Calculations on Mn$_2$NAs (P$\bar{6}$m2) with DFT-PBEsol (remark: another spin order may be lower) yield a total magnetic moment of 1.95 μB/formula unit.

Calculations on CaC$_2$O$_5$ (Fdd2) with DFT-r2SCAN yield a net magnetic moment of 0.00 μB per formula unit.